Simulation summary

| Crystal | Functional | Eb [meV/Å²] | Interlayer spacing [Å] | Interfacial dipole [eV] |
|---|---|---|---|---|
| SnS/HfS2 van der Waals heterostructure | r2SCAN+rVV10 | 17.06 | 3.268 | -0.306 |
| TiNBr/MoSeS van der Waals heterostructure | r2SCAN+rVV10 | 13.37 | 3.446 | -0.063 |
| WSeTe on CdPSe3 | r2SCAN+rVV10 | 15.07 | 3.709 | 0.002 |
| MoSTe on Mo0.75W0.25S2 | r2SCAN+rVV10 | 17.93 | 3.726 | -0.113 |
| ZrSeS/ZrSSe van der Waals heterostructure | r2SCAN+rVV10 | 13.60 | 3.348 | 0.015 |
| PtTeSe/Mo0.75W0.25Te2 van der Waals heterostructure | r2SCAN+rVV10 | 16.76 | 3.573 | 0.328 |
| PdSe2 on WSe2 | r2SCAN+rVV10 | 16.01 | 3.375 | 0.067 |
| PtSTe on MoSe2 | r2SCAN+rVV10 | 16.03 | 3.712 | -0.07 |
| Mo0.5W0.5Te2/PtSe2 van der Waals heterostructure | r2SCAN+rVV10 | 16.20 | 3.65 | -0.197 |
| MgPSe3/BiOBr van der Waals heterostructure | r2SCAN+rVV10 | 11.13 | 3.518 | 0.031 |